Computed values

| Formula | Symmetry | System | Theory | Remark | Result | measured |
|---|---|---|---|---|---|---|
| BiAuO3 | Pnma | O monovacancy, crystallographic site 8d, x/a = 0.12, y/b = 0.55, z/c = 0.69 | r2SCAN+rVV10 with HSE06 band edges | further charges may be stable | PL band width W(300 K) for electron capture by the +1 state 0.44 eV | - |
| BaCo(SeO3)2 | Pnma | - | r2SCAN+U and HSE06 | - | static k value 9 | - |
| C14H14CuN4O6 | P-1 | - | r2SCAN+rVV10 | - | theoretical lowest direct bandgap 1.31 eV | - |
| GaCl | C2/m | +2.4% shear deformation between [100] and [010] | MACE-MPA-0+D3(BJ) (machine-learned potential) | doubtful: it relaxed to a cell whose proportions differ from the given one's by over 8% | lowest q = 0 optical phonon frequency ν_opt (minus sign if imaginary) 74.73 1/cm | - |
| Gd2ZnO4 | C2/m | - | r2SCAN | - | d ln μ/d ln V of the magnetic moment μ 0.02; bulk modulus under hydrostatic loading 119 GPa | - |
| RbLaZnBr6 | P-31c | - | r2SCAN+rVV10 | - | theoretical band gap 4.0 eV | - |
| Be2PN3 | Cmc21 | Ga incorporated on the Be sublattice, defect formation energy minimized over growth conditions | r2SCAN with HSE06 band edges | - | formation energy in the +1 charge state with the Fermi level at the valence band maximum -1.62 eV | - |
| FeSbO2F2 | C2/c | - | HSE06 | - | high-frequency dielectric constant ε∞ 4.18; refractive index n 2.05; birefringence Δn 0.345; sub-bandgap reflectance 0.118; electronic dipole polarizability 9.78 Å³ per formula unit | - |
| Fm-3m NaCl(110)/Pnma LaRhO3(100) heterojunction | - | - | r2SCAN+rVV10 with HSE06 band edges | - | valence-band offset (NaCl minus LaRhO3) -3.90 eV; conduction-band offset (NaCl minus LaRhO3) 0.635 eV | - |
| SrAg2Al5 | Immm | - | r2SCAN | - | Tc assuming an effective Coulomb repulsion μ* of 0.10 0.23 K; Tc assuming an effective Coulomb repulsion μ* of 0.16 0.00 K | - |
| spinel Si3N4 | - | - | r2SCAN | - | pressure coefficient dω/dp of the highest optical phonon 4.2 cm-1/GPa; mode Grüneisen parameter γ of the highest optical phonon 1.37; minimum mode Grüneisen parameter for frequencies at or above 50 cm-1 0.66; bulk modulus of elasticity 322 GPa | bulk modulus 308 GPa (γ) |
| ScTaN2 | P63/mmc | - | r2SCAN | - | calculated density 9.84 g/cm3; decomposition energy ΔEd (compound minus competing phases) -77 meV per atom; atomization energy per atom 7.23 eV per atom | - |
| CdSe | P63mc | Ag incorporated on the Cd sublattice, growth environment in which the defect forms most readily, lattice site 2b (1/3, 2/3, 0.25) | r2SCAN+rVV10 with HSE06 band edges | further charges may be stable | formation energy in the +2 charge state with the Fermi level at the valence band maximum 1.65 eV; formation energy in the +1 charge state with the Fermi level at the valence band maximum 1.29 eV; formation energy in the 0 charge state with the Fermi level at the valence band maximum 0.72 eV; formation energy in the -1 charge state with the Fermi level at the valence band maximum 1.44 eV | - |
| Ba2ZnFe2F14 | Pc | - | r2SCAN+U | - | hull distance 57 meV per atom; calculated density 4.58 g/cm3 | - |
| BaCu2O4(101) slab | Imma | - | r2SCAN | - | surface IE (semilocal DFT) 6.03 eV; surface electron affinity Eea calculated with a semilocal XC functional 4.79 eV | - |
| CaCuOS | P63mc | - | MACE-MPA-0 (machine-learned potential) | without LO-TO splitting | highest optical phonon frequency at Γ 422 1/cm | - |